DFT results

crystal & symmetry & system & theory & remark & result \\
\hline
Ca$_{2}$HfNbAs$_{4}$ & P2/m, #10 & - & r²SCAN & - & states at the Fermi level per eV per atom of its element (Ca 3d) 0.12; states at the Fermi level per eV per atom of its element (Hf 5d) 0.41; states at the Fermi level per eV per atom of its element (Nb 4d) 1.55; states at the Fermi level per eV per atom of its element (As 4s) 0.006; states at the Fermi level per eV per atom of its element (As 4p) 0.17 \\
Cu2Ga2TeS3 & C2 & S vacancy, site 4c at 0.25 0.28 0.75 & r²SCAN with HSE06 band edges & further charges may be stable & transition level above valence band (0/-1) 1.36 eV; transition level below conduction band (0/-1) 0.41 eV; transition level above valence band (-1/-2) 1.42 eV; transition level below conduction band (-1/-2) 0.35 eV \\